{"formula": "chalcopyrite silver aluminium telluride", "case": "carriers: electrons", "xc": "PBEsol, with HSE06's band energies", "percentage of n-type resistivity due to acoustic-phonon scattering, rounded to the nearest 5% [%]": 5, "conduction-band density-of-states mass from the HSE06 band structure [m0]": 0.14}
{"formula": "defect chalcopyrite cadmium indium telluride", "xc": "PBEsol, with HSE06's band energies", "percentage of n-type resistivity due to acoustic-phonon scattering, rounded to the nearest 5% [%]": 0.00, "electron transport relaxation time τ_e [fs]": 85, "mobility of electrons along the most favourable axis, calculated with full matrix elements [cm²/Vs]": 1100, "abs(S) at n_e = 10¹⁸ cm⁻³ (same model) [μV/K]": 230, "conduction-band density-of-states mass from the HSE06 band structure [m0]": 0.14, "basal-plane electron mobility (tetragonal, trigonal or hexagonal crystal) [cm²/Vs]": 1100}